First-principles data

Task: estimate the r²SCAN with HSE06 band edges result for a native B interstitial in high-temperature lanthanum orthoborate (remark: further charges may be stable).
Answer: zero-phonon transition energy for electron capture by the q = +2 defect 3.48 eV, E_rel (e⁻ capture at q = +2) 1.90 eV, mean energy of the phonons coupled to electron capture by a center of charge +2 72 meV, lower limit on the Huang–Rhys factor for electron capture by a center of charge +2 26.3, classical ΔE_b for nonradiative electron capture at charge +2 0.33 eV and PL band maximum ħω_max for radiative capture of a CBM electron in charge state +2 1.58 eV

Q: What does r²SCAN with HSE06 band edges give for an O monovacancy in Ba3W2O9 (R-3m) (site 18h at 0.16 0.84 0.56) (remark: further charges may be stable; By its imaginary polar vibration the perfect crystal would distort at 0 K, and these numbers are for the undistorted form)?
A: The ZPL position for hole capture by a center of charge +1 is 3.46 eV, the reorganization energy for hole capture by the q = +1 defect is 1.31 eV, the average vibrational quantum for hole capture by a center of charge +1 is 62 meV, the lower bound on the HR factor for hole capture at charge +1 is 21.2, the crossing-point barrier for nonradiative multiphonon hole capture by the center in charge state +1 is 0.88 eV and the peak photon energy emitted if hole capture by the +1 charge state is radiative is 2.15 eV.

Task: estimate the r²SCAN with HSE06 band edges result for a native O interstitial in strontium tungsten oxide (P4/nbm) (remark: further charges may be stable).
Answer: zero-phonon transition energy for electron capture by the q = -1 defect 2.68 eV, E_rel (e⁻ capture at q = -1) 1.59 eV, mean energy of the phonons coupled to electron capture by a center of charge -1 59 meV, lower limit on the Huang–Rhys factor for electron capture by a center of charge -1 26.9, classical ΔE_b for nonradiative electron capture at charge -1 0.19 eV and PL band maximum ħω_max for radiative capture of a CBM electron in charge state -1 1.09 eV

Task: estimate the r²SCAN with HSE06 band edges result for an Al-for-Si substitution in Na2Ca3Si6O16 (P-1) (site 2i at 0.11 0.9 0.86) (remark: further charges may be stable).
Answer: zero-phonon transition energy for electron capture by the q = 0 defect 4.06 eV, E_rel (e⁻ capture at q = 0) 1.50 eV, mean energy of the phonons coupled to electron capture by a center of charge 0 61 meV, lower limit on the Huang–Rhys factor for electron capture by a center of charge 0 24.7, classical ΔE_b for nonradiative electron capture at charge 0 1.09 eV and PL band maximum ħω_max for radiative capture of a CBM electron in charge state 0 2.56 eV

Q: What does r²SCAN with HSE06 band edges give for a N-for-O substitution in RbDyO2 (R-3m)?
A: The zero-phonon transition energy for electron capture by the q = 0 defect is 2.65 eV, the E_rel (e⁻ capture at q = 0) is 0.94 eV, the mean energy of the phonons coupled to electron capture by a center of charge 0 is 41 meV, the lower limit on the Huang–Rhys factor for electron capture by a center of charge 0 is 22.8, the classical ΔE_b for nonradiative electron capture at charge 0 is 0.78 eV and the PL band maximum ħω_max for radiative capture of a CBM electron in charge state 0 is 1.71 eV.

Task: estimate the r²SCAN with HSE06 band edges result for a native O interstitial in Zr3TiO8 (I-42m) (remark: further charges may be stable).
Answer: ZPL position for hole capture by a center of charge -1 2.61 eV, reorganization energy for hole capture by the q = -1 defect 2.01 eV, average vibrational quantum for hole capture by a center of charge -1 31 meV, lower bound on the HR factor for hole capture at charge -1 64.1 and crossing-point barrier for nonradiative multiphonon hole capture by the center in charge state -1 0.04 eV

Task: estimate the r²SCAN with HSE06 band edges result for a Sb-for-Ge substitution in PtIn6Ge2O9 (Fm-3m).
Answer: ZPL position for hole capture by a center of charge -1 1.64 eV, reorganization energy for hole capture by the q = -1 defect 0.60 eV, average vibrational quantum for hole capture by a center of charge -1 55 meV, lower bound on the HR factor for hole capture at charge -1 11.0, crossing-point barrier for nonradiative multiphonon hole capture by the center in charge state -1 0.44 eV and peak photon energy emitted if hole capture by the -1 charge state is radiative 1.03 eV

Q: What does r²SCAN with HSE06 band edges give for an O monovacancy in K3NaTh2O6 (C2/c) (site 8f at 0.15 0.27 0.65) (remark: further charges may be stable)?
A: The zero-phonon transition energy for electron capture by the q = +2 defect is 2.85 eV, the E_rel (e⁻ capture at q = +2) is 0.78 eV, the mean energy of the phonons coupled to electron capture by a center of charge +2 is 51 meV, the lower limit on the Huang–Rhys factor for electron capture by a center of charge +2 is 15.5, the classical ΔE_b for nonradiative electron capture at charge +2 is 1.37 eV and the PL band maximum ħω_max for radiative capture of a CBM electron in charge state +2 is 2.07 eV.